With r²SCAN, we obtain for In (I4/mmm) (+2% uniaxial strain along [001], other dimensions held) an ab-plane electron-phonon resistivity at room temperature of 10.91 μΩ cm, a ρph(300 K) along c of 11.18 μΩ cm, an electron-phonon coupling constant λ of 1.224 and an electron MFP at room temperature of 7.223 nm. In the lab, unstrained In (I4/mmm) shows an electron–phonon coupling constant of 0.805 (tunnelling). In the lab, unstrained In (body-centred tetragonal, I4/mmm) shows a resistivity of 8.3 μΩ cm (in the basal plane, 273 K). In the lab, unstrained In (tetragonal, I4/mmm) shows a resistivity of 8 μΩ cm (single crystal, along c, 298 K). With r²SCAN, we obtain for tetragonal WIr (#141) an ab-plane electron-phonon resistivity at room temperature of 24.58 μΩ cm, a ρph(300 K) along c of 17.12 μΩ cm, an electron-phonon coupling constant λ of 0.714 and an electron MFP at room temperature of 3.721 nm. With r²SCAN, we obtain for VW2NbSi8 (P4/mmm) an ab-plane electron-phonon resistivity at room temperature of 13.50 μΩ cm, a ρph(300 K) along c of 41.35 μΩ cm, an electron-phonon coupling constant λ of 0.194 and an electron MFP at room temperature of 12.71 nm. With r²SCAN, we obtain for tetragonal Mo6IrCu (#123) an ab-plane electron-phonon resistivity at room temperature of 17.66 μΩ cm, a ρph(300 K) along c of 21.74 μΩ cm, an electron-phonon coupling constant λ of 0.749 and an electron MFP at room temperature of 4.200 nm.